Mn<sub>2</sub>FePtNi<sub>4</sub>Pd<sub>4</sub> in P1 by HSE06 hybrid DFT (remark: another spin order may be lower) → total magnetic moment 16.89 μB/formula unit
Ba2CoVO6 in Fm-3m by WC (remark: doubtful: the run may have ended in a false, metastable or unconverged electronic or spin state; another spin order may be lower) → net moment 3.00 μB/formula unit